Simulation summary

formula, symmetry, functional, result
double perovskite ReSr2LiO6, I4/m, r2SCAN meta-GGA, C11 179 GPa; C12 38.9 GPa; C13 78.3 GPa; C33 138 GPa; C44 35.1 GPa; C66 40.2 GPa
NiGa2Cl8, C2/c, r2SCAN+U+rVV10, C44 8.2 GPa; C55 14.5 GPa; C66 8.0 GPa; C15 -9.6 GPa; C25 -0.4 GPa; C35 -7.6 GPa